{"formula": "chalcopyrite CdSiSb2", "xc": "r2SCAN", "volume of the conventional unit cell [Å³]": 485.3, "number of formula units Z": 4}
{"formula": "1T-hafnium disulphide", "sg": "P-3m1", "xc": "BEEF-vdW", "cell volume (3 atoms) [Å³]": 72.47}
{"formula": "Cr1 Si3 V4", "sg": "I4/mcm", "xc": "SevenNet-0 (machine-learned potential)", "unit cell volume [Å³]": 411.9, "number of atoms in the cell": 32, "volume per atom [Å³]": 12.87}
{"formula": "Au1 Ba1 Ca1 Cl1 O2", "sg": "P2/m", "xc": "TM", "unit cell volume (12 atoms) [Å³]": 264.8, "volume per atom [Å³]": 22.06}